Computed values

formula, symmetry, method, remark, total spin moment per formula unit [μB]
Cu3MnN, Pm-3m, HSE06, another spin order may be lower, 5.28
PdErGe, Pnma, PBE, 4f moments left out, 0.00
TcRuCa2O6, P21/c, r²SCAN, -, 0.00
Zn3Mn, Cmmm, PBEsol, not the ground state, 2.62
Be2Y3LaO8, P-1, r²SCAN, -, 0.00
GaF2, Cmc21, r²SCAN, -, 0.00
Cu4Co3, Imm2, r²SCAN, another spin order may be lower, 5.42
BaVF6, R-3, LDA, another spin order may be lower, 1.00
Ni9Zn2SbN3, P4/mmm, r²SCAN, -, 0.00
Ca7Ge, Fm-3m, r²SCAN, -, 0.00
CuReZrHf, F-43m, r2SCAN+rVV10, -, 0.00
V2ZnBi2O9, Cmc21, r2SCAN+rVV10, -, 0.00
Mo3VN4, P63mc, PBEsol, -, 0.00
Sn2AuNi9, P4/mmm, MVS, another spin order may be lower, 2.49
MnLi31O8SeCl15, P2, r²SCAN, the magnetic order is undecided, 5.00
CrB-type CaSi, Cmcm, r²SCAN, -, 0.00